DFT results

PbGe2 in I4_1/amd / optPBE-vdW / unit-cell volume: 366.1 Å³ / number of atoms in the cell: 12 / volume per atom: 30.51 Å³
HfTi2Si3 in C2 / PET-OMat-S (machine-learned potential) / unit-cell volume (24 atoms): 378.3 Å³
CdSc2S4 in P-42m / N12 / unit-cell volume (Z = 1): 180.9 Å³
In4P2AsSb in R3m / GFN1-xTB (tight binding) / unit-cell volume (hexagonal axes): 686.8 Å³ / number of formula units Z: 3
Cs3KS2 in P-4m2 / PBEsol / unit-cell volume: 244.9 Å³ / number of atoms in the cell: 6 / volume per atom: 40.82 Å³
IrO2 in P42/mnm / PET-OMat-S (machine-learned potential) / unit-cell volume: 65.83 Å³ / number of atoms in the cell: 6
MgLa2O4 in Cmce / HSE06 / unit-cell volume: 383.3 Å³ / number of formula units Z: 4
Cr3Si-type V3Ni / PBEsol / unit-cell volume (8 atoms): 98.67 Å³ / volume per atom: 12.33 Å³
W3Ir5 in Cmmm / r2SCAN / unit-cell volume: 235.2 Å³ / number of atoms in the cell: 16
TiVW in Imma / PET-OMat-S (machine-learned potential) / unit-cell volume: 193.3 Å³ / number of formula units Z: 4
InTe in R3m / LDA / unit-cell volume (hexagonal axes, Z = 6): 411.0 Å³
RbPuGe2Cl8 in P-1 / r2SCAN+U / unit-cell volume: 389.8 Å³ / number of formula units Z: 1 / volume per atom: 32.48 Å³
NaLiNb2O6 in R3 / LDA / unit-cell volume (hexagonal axes): 328.7 Å³ / number of formula units Z: 3
Ba2CdAsBi in Cmc21 / PBEsol / unit-cell volume: 694.9 Å³ / number of atoms in the cell: 20
LiYS2 in Pmmn / r2SCAN+rVV10 / unit-cell volume (8 atoms): 163.0 Å³
rhombohedral Sb / revPBE / unit-cell volume (hexagonal axes, 6 atoms): 197.5 Å³ / volume per atom: 32.91 Å³
MgCu2In in Fm-3m / PET-OMAD-S (machine-learned potential) / unit-cell volume (Z = 4): 246.0 Å³
Ti3Pt4Bi4 in I-42m / HSE06 / unit-cell volume (Z = 2): 494.8 Å³
In2GaSb3 in P3m1 / revTPSS / unit-cell volume (6 atoms): 197.7 Å³
KYTh2O6 in P-3m1 / r2SCAN / unit-cell volume (Z = 1): 157.9 Å³
Be3ZnSe4 in R3m / PBEsol / unit-cell volume (hexagonal axes): 438.5 Å³ / number of atoms in the cell: 24
LaAl4 in I4/mmm / r2SCAN / unit-cell volume: 212.0 Å³ / number of atoms in the cell: 10
Co3Ni3Ru2 in Pmmm / PBEsol / unit-cell volume: 88.06 Å³ / number of formula units Z: 1
ErAu2 in I4/mmm / revTPSS / unit-cell volume: 118.3 Å³ / number of atoms in the cell: 6